We ran r2SCAN+rVV10 on Ba3CeMgS6 (space group R-3c) and found that its Vzz(Mg) is -0.41 ×10²¹ V/m², its EFG asymmetry (Mg) is 0.00, its magnitude of CQ(Mg) is 1.95 MHz, its highest ν_NQR(Mg) is 0.586 MHz, its Vzz(S) is -0.13 ×10²¹ V/m² and its EFG asymmetry (S) is 0.75.

We ran r2SCAN on Er3SiO4(SeO3)2F (space group Pnna) and found that its Vzz(Si) is -2.41 ×10²¹ V/m², its EFG asymmetry (Si) is 0.13, its Vzz(Se) is -35.9 ×10²¹ V/m², its EFG asymmetry (Se) is 0.11, its Vzz(F) is 3.58 ×10²¹ V/m² and its EFG asymmetry (F) is 0.35.

When C16H17ClN2O3 (space group P-1) is calculated with r2SCAN+rVV10, the Vzz(Cl) is 34.5 ×10²¹ V/m², the EFG asymmetry (Cl) is 0.11, the magnitude of CQ(Cl) is 68.1 MHz and the highest ν_NQR(Cl) is 34.1 MHz.

When Ca2NiCu (space group Amm2) is calculated with r2SCAN, the Vzz(Ni) is 1.28 ×10²¹ V/m², the EFG asymmetry (Ni) is 0.05, the magnitude of CQ(Ni) is 5.02 MHz, the highest ν_NQR(Ni) is 2.51 MHz, the Vzz(Cu) is -2.94 ×10²¹ V/m² and the EFG asymmetry (Cu) is 0.95.

We ran r2SCAN on Ba2UO10P2 (space group P-1) and found that its Vzz(U) is 81.7 ×10²¹ V/m² and its EFG asymmetry (U) is 0.31.

We ran r2SCAN on Ga5Co4V (space group P4/mmm) and found that its Vzz(V) is -0.58 ×10²¹ V/m², its EFG asymmetry (V) is 0.00, its magnitude of CQ(V) is 0.731 MHz and its highest ν_NQR(V) is 0.157 MHz.

When MnPt7Sb2 (space group I4/mmm) is calculated with r2SCAN, the Vzz(Mn) is -0.42 ×10²¹ V/m², the EFG asymmetry (Mn) is 0.00, the magnitude of CQ(Mn) is 3.37 MHz, the highest ν_NQR(Mn) is 1.01 MHz, the Vzz(Sb) is -4.22 ×10²¹ V/m² and the EFG asymmetry (Sb) is 0.00.

When Ga2Ag4La (space group Cmmm) is calculated with r2SCAN, the Vzz(La) is 5.29 ×10²¹ V/m², the EFG asymmetry (La) is 0.27, the magnitude of CQ(La) is 26.3 MHz, the highest ν_NQR(La) is 5.60 MHz, the Vzz(Ga) is 1.99 ×10²¹ V/m² and the EFG asymmetry (Ga) is 0.14.

When VInCaCl6 (space group P312) is calculated with r2SCAN+U+rVV10, the Vzz(Cl) is 8.79 ×10²¹ V/m², the EFG asymmetry (Cl) is 0.55, the magnitude of CQ(Cl) is 17.4 MHz and the highest ν_NQR(Cl) is 9.12 MHz.

When tantalum dioxyfluoride (space group Cc) is calculated with r2SCAN, the Vzz(Ta) is -44.3 ×10²¹ V/m², the EFG asymmetry (Ta) is 0.21, the magnitude of CQ(Ta) is 3394 MHz, the highest ν_NQR(Ta) is 724 MHz, the Vzz(F) is 10.3 ×10²¹ V/m² and the EFG asymmetry (F) is 0.28.

When Ta2VB2 (space group P4/mbm) is calculated with r2SCAN, the Vzz(Ta) is 4.41 ×10²¹ V/m², the EFG asymmetry (Ta) is 0.05, the magnitude of CQ(Ta) is 338 MHz, the highest ν_NQR(Ta) is 72.5 MHz, the Vzz(V) is 0.32 ×10²¹ V/m² and the EFG asymmetry (V) is 0.00.

When Mn12Ta (space group Fmm2) is calculated with r2SCAN, the Vzz(Ta) is 3.91 ×10²¹ V/m², the EFG asymmetry (Ta) is 0.65, the magnitude of CQ(Ta) is 300 MHz and the highest ν_NQR(Ta) is 61.4 MHz.

We ran r2SCAN+rVV10 on NpBi2K3Te6 (space group C2/m) and found that its Vzz(Bi) is -4.55 ×10²¹ V/m², its EFG asymmetry (Bi) is 0.02, its magnitude of CQ(Bi) is 46.4 MHz and its highest ν_NQR(Bi) is 7.74 MHz.

When Al3CoLa (space group Pnma) is calculated with r2SCAN, the Vzz(La) is 13.6 ×10²¹ V/m², the EFG asymmetry (La) is 0.17, the magnitude of CQ(La) is 67.9 MHz, the highest ν_NQR(La) is 14.5 MHz, the Vzz(Co) is 1.96 ×10²¹ V/m² and the EFG asymmetry (Co) is 0.93.

We ran r2SCAN on AcBeKF6 (space group P21/m) and found that its Vzz(K) is -0.79 ×10²¹ V/m², its EFG asymmetry (K) is 0.66, its magnitude of CQ(K) is 1.15 MHz, its highest ν_NQR(K) is 0.613 MHz, its Vzz(Be) is 0.038 ×10²¹ V/m² and its EFG asymmetry (Be) is 0.92.

When BaLaBi2Se6 (space group P21/c) is calculated with r2SCAN+rVV10, the Vzz(Ba) is 5.45 ×10²¹ V/m², the EFG asymmetry (Ba) is 0.52, the magnitude of CQ(Ba) is 31.1 MHz, the highest ν_NQR(Ba) is 16.2 MHz, the Vzz(La) is 4.39 ×10²¹ V/m² and the EFG asymmetry (La) is 0.95.

We ran r2SCAN+U on VSb4O12 (space group P1) and found that its Vzz(V) is 5.15 ×10²¹ V/m², its EFG asymmetry (V) is 0.37, its magnitude of CQ(V) is 6.48 MHz and its highest ν_NQR(V) is 1.37 MHz.

When Ra2BrCl3 (space group P-4m2) is calculated with r2SCAN+rVV10, the Vzz(Ra) is -1.53 ×10²¹ V/m², the EFG asymmetry (Ra) is 0.94, the Vzz(Br) is 0.72 ×10²¹ V/m², the EFG asymmetry (Br) is 0.00, the magnitude of CQ(Br) is 5.39 MHz and the highest ν_NQR(Br) is 2.70 MHz.

We ran r2SCAN on AlRh2Sr2 (space group Immm) and found that its Vzz(Al) is 4.38 ×10²¹ V/m², its EFG asymmetry (Al) is 0.44, its magnitude of CQ(Al) is 15.5 MHz and its highest ν_NQR(Al) is 4.50 MHz.

We ran r2SCAN+rVV10 on PaHSeBr (space group R3m) and found that its Vzz(Br) is 1.74 ×10²¹ V/m², its EFG asymmetry (Br) is 0.00, its magnitude of CQ(Br) is 13.0 MHz and its highest ν_NQR(Br) is 6.48 MHz.

We ran r2SCAN+rVV10 on RbNpI2Br6 (space group P-1) and found that its Vzz(Rb) is -2.98 ×10²¹ V/m², its EFG asymmetry (Rb) is 0.41, its magnitude of CQ(Rb) is 9.63 MHz, its highest ν_NQR(Rb) is 4.95 MHz, its Vzz(I) is 129 ×10²¹ V/m² and its EFG asymmetry (I) is 0.07.

We ran r2SCAN on TaAc2NaO6 (space group P21/c) and found that its Vzz(Ta) is 4.76 ×10²¹ V/m², its EFG asymmetry (Ta) is 0.69, its magnitude of CQ(Ta) is 365 MHz and its highest ν_NQR(Ta) is 74.2 MHz.

We ran r2SCAN+rVV10 on Ti3SbTe3 (space group P63/m) and found that its Vzz(Ti) is -1.57 ×10²¹ V/m², its EFG asymmetry (Ti) is 0.78, its magnitude of CQ(Ti) is 9.35 MHz, its highest ν_NQR(Ti) is 1.87 MHz, its Vzz(Sb) is 2.87 ×10²¹ V/m² and its EFG asymmetry (Sb) is 0.27.

When Sc3NpB4O12 (space group R3) is calculated with r2SCAN+U, the Vzz(Sc) is -1.72 ×10²¹ V/m², the EFG asymmetry (Sc) is 0.16, the magnitude of CQ(Sc) is 9.16 MHz and the highest ν_NQR(Sc) is 1.96 MHz.